{"formula": "monoclinic VHgBr4", "sg": "C2/m, #12", "xc": "HSE06+D3(BJ)", "remark": "not the ground state", "lowest zone-centre optic mode frequency (negative when imaginary) [cm^-1]": 47.08}
{"formula": "1L ZrS2 supported on AuAl2(111)", "xc": "r²SCAN+rVV10", "unrelaxed interfacial cleavage energy [J/m2]": 1.02, "interlayer distance [Å]": 2.26, "contact work function [eV]": 4.50}
{"formula": "HoPO4", "sg": "I41/amd", "xc": "r²SCAN", "Fröhlich electron-phonon coupling parameter for holes": 5.50, "polaron binding energy Ep (holes) [meV]": 408, "mean energy of the longitudinal polar phonons [meV]": 67}
{"formula": "monoclinic Y2Ag3ScTe6", "sg": "C2/m, #12", "xc": "r²SCAN+rVV10", "VB1–VB2 splitting [eV]": 0.00}
{"formula": "GdPtGe2", "sg": "Immm", "xc": "r²SCAN", "remark": "metallic, and in good metals electrons carry most of the heat", "ratio of bulk to shear moduli (K/G)": 1.99, "longitudinal elastic wave velocity (vl) [km/s]": 4.37, "vt [km/s]": 2.39, "average sound speed v_avg [km/s]": 2.67, "Debye characteristic temperature [K]": 295, "κ_min [W/m·K]": 0.70}
{"formula": "monoclinic Rb2AgVBr6", "sg": "C2/m, #12", "xc": "HSE06", "magnitude of the largest V magnetic moment within atomic spheres [Bohr magnetons]": 1.85}
{"formula": "tetragonal SrCaZn2F8", "sg": "I-4, #82", "xc": "r²SCAN", "effective hole mass parallel to the ab plane [m_e]": 12, "hole effective mass along c [m_e]": 8.1}
{"formula": "rhombohedral SrCdNBr", "sg": "R-3m, #166", "xc": "r²SCAN+D3(BJ)", "remark": "doubtful: it includes the strain energy of another functional's geometry", "ΔEf [eV atom⁻¹]": -0.96}